Q: What does DFT (PBEsol) give for PtAg (P4/mmm)?
A: The ρ$_{ph}$(300 K) in the ab plane is 5.840 μΩ cm, the 300 K lattice-scattering resistivity along c is 8.560 μΩ cm, the electron-phonon coupling constant λ is 0.295 and the electronic mean free path at room temperature is 16.58 nm.

Q: What does DFT (PBE) give for ErSeI (Pmmn)?
A: The theoretical density is 5.16 g/cc and the energy relative to the most stable decomposition products is -16 meV per atom.

Task: estimate the r2SCAN with independent particles and optB86b-vdW's gap, where absorption reaches 1 per μm result for TeI$_{3}$Br (Immm, no. 71) (remark: by direct transitions alone, 0.27 eV above the indirect gap).
Answer: photon energy at α = 1 × 10⁴ cm⁻¹ 0.50 eV

Q: What does DFT (PBEsol) give for Ta$_{2}$NbSi$_{6}$ (C222, no. 21) (remark: doubtful: it includes the strain energy of another functional's geometry)?
A: The enthalpy of formation is -0.6 eV per atom.

Task: estimate the DFT (PBEsol) result for Zn$_{2}$SSe (P$\bar{4}$m2, no. 115) ((001)-plane biaxial strain: +4.5%, cell clamped out of plane) (remark: without LO-TO splitting).
Answer: highest optical phonon frequency at Γ 249 cm^-1

Task: estimate the DFT (PBE) result for LiGdO$_{2}$ (Pnma, no. 62).
Answer: cell volume per atom 13 Å3/atom

Q: What does r2SCAN meta-GGA give for Mg2SnSSe2 (I4mm) (remark: doubtful: the gap is so narrow that the bands may be crossed or inverted)?
A: The calculated electronic band gap is 0.1 eV.

Task: estimate the HSE06 hybrid DFT result for Mg$_{3}$CdS$_{4}$ (R$\bar{3}$m, no. 166).
Answer: calculated electronic band gap 2.9 eV

Q: What does r2SCAN meta-GGA give for NaBrCl$_{2}$ (R$\bar{3}$m, no. 166)?
A: The theoretical density is 2.42 g/cc, the energy relative to the most stable decomposition products is 16 meV per atom and the cohesive energy E$_{c}$ is 2.33 eV per atom.

Q: What does r2SCAN meta-GGA give for Ba$_{3}$Ga$_{3}$Si$_{2}$AsO$_{14}$ (P321, no. 150)?
A: The high-frequency dielectric constant is 3.25, the minimum optical phonon frequency at q = 0 is 84 cm^-1, the highest zone-centre vibrational frequency including the LO shift is 1030 cm^-1 and the average frequency of the IR-active modes is 140 cm^-1.

Task: estimate the HSE06 hybrid DFT result for LiRuO3 (R3c).
Answer: calculated electronic band gap 1.6 eV

Q: What does r2SCAN meta-GGA give for KPdH$_{2}$ (P4/mmm, no. 123)?
A: The enthalpy of formation is -0.3 eV per atom.

Q: What does Boltzmann equation in PET-MAD, on a structure that the potential relaxed and DFT didn't give for lithium niobate-type magnesium titanate (temperature: 300)?
A: The isotropic average of the lattice thermal conductivity κ$_{l}$ at room temperature from MLP-based BTE calculations is 13.15 W/mK, the phonon thermal conductivity in the direction of highest conductivity at room temperature from Boltzmann transport calculations with an ML potential is 13.58 W/mK, the κ$_{L}$ along the lowest-κ direction at room temperature (MLIP, BTE) is 12.3 W/mK, the max-to-min anisotropy ratio of the phonon thermal conductivity at room temperature from BTE calculations with a machine-learned force field is 1.10, the orientation-averaged phonon thermal conductivity at room temperature excluding phonon-isotope scattering (BTE with MLIP force constants) is 13.33 W/mK and the average phonon broadening relative to mode frequency at room temperature from the BTE with a machine-learning force field is 1.3 %.
Experimentally, MgTiO3 (R-3) has a thermal conductivity of 7.53 W/(m K) (commercial dielectric ceramic grade).

Q: What does r2SCAN meta-GGA give for LuPdZn$_{2}$ (F$\bar{4}$3m, no. 216)?
A: The cell volume per atom is 17 Å3/atom.

Q: What does HSE06 hybrid DFT give for Lu3InN4 (Pm-3m)?
A: The calculated electronic band gap is 0.8 eV.

Q: What does HSE06 hybrid DFT give for SnGe$_{2}$O$_{6}$ (C2/m, no. 12)?
A: The magnetic moment is 0.0 μB per atom.

Task: estimate the r2SCAN meta-GGA result for Li3BeCd2P3 (Cc).
Answer: rigidity modulus 45 GPa and tensile modulus 108 GPa

Task: estimate the r2SCAN meta-GGA result for β-TeO2 (Pbca).
Answer: electron effective mass 0.59 mₑ

Task: estimate the r2SCAN, of the electrons alone, at long wavelengths result for sodium peroxide (P6$_{3}$/mmc, no. 194).
Answer: refractive index n 1.571 and birefringence Δn 0.189

Q: What does r2SCAN meta-GGA give for KCr$_{3}$As$_{3}$ (P2$_{1}$/m, no. 11)?
A: The theoretical density is 4.30 g/cc, the cohesive energy E$_{c}$ is 3.13 eV per atom and the density of states at the Fermi level is 0.21 per eV per atom.

Task: estimate the DFT (PBEsol) result for Pd$_{3}$Bi$_{2}$Te$_{2}$ (P$\bar{3}$m1, no. 164).
Answer: 300 K nanowire resistivity for a square cross section 8 nm on a side 30.6 μΩ cm

Q: What does r2SCAN+rVV10 give for tantalum dioxychloride (P2$_{1}$/m, no. 11)?
A: The cell volume per atom is 18 Å3/atom.

Q: What does r2SCAN+rVV10, for the best-conducting or the mean polarisation give for YBiSe (P4/nmm, no. 129) (wavelength: 633, thickness: 10)?
A: The ħω_p of the lowest plasmon (most conductive polarisation or polarisation average) is 16.47 eV.

Q: What does HSE06 hybrid DFT give for BiBeHBO$_{4}$(OH) (P1, no. 1)?
A: The calculated minimum vertical gap between the valence and conduction bands is 5.46 eV.

Task: estimate the PBE+D3(BJ) result for a 2D slab of HfTi$_{3}$N$_{4}$Cl$_{4}$ (Cmm2, no. 35) (2L).
Answer: energy of cleavage 0.3 J/m^2

Task: estimate the r2SCAN, for the best-conducting or the mean polarisation result for Y$_{4}$NbTe$_{5}$ (I4/m, no. 87) (wavelength: 633, thickness: 10) (remark: above a zero of ε1 at 2.41 eV that is too damped to count).
Answer: ħω_p of the lowest plasmon (most conductive polarisation or polarisation average) 16.40 eV

Q: What does r2SCAN+rVV10 give for Na$_{4}$Te$_{3}$ (I$\bar{4}$3d, no. 220)?
A: The magnetic moment is 0.3 μB per atom.

Q: What does optB88-vdW give for the (11$\bar{2}$0) surface of niobium monosulfide (P$\bar{6}$m2, no. 187) (film 6.5 angstroms in thickness)?
A: The electron work function is 4.3 eV.

Q: What does r2SCAN meta-GGA give for Cs$_{2}$AgBiF$_{6}$ (Fm$\bar{3}$m, no. 225)?
A: The calculated minimum vertical gap between the valence and conduction bands is 3.95 eV.

Q: What does r2SCAN meta-GGA give for rubidium zirconate (P6$_{3}$/mcm, no. 193)?
A: The magnetic moment is 0.0 μB per atom.

Task: estimate the DFT (PBEsol) result for CaLaPbSn5 (Pmm2) (3 + 3 superlattice).
Answer: cell volume per atom 27 Å3/atom

Q: What does PBE+D3(BJ) give for a neutral Se vacancy in 1T-PtSe2 (P-3m1) (under -2% of biaxial strain in the (0001) plane, 27-atom cell)?
A: The average outward displacement of the defect's nearest neighbors is -0.006 angstrom and the largest displacement of a host atom is 0.086 angstrom.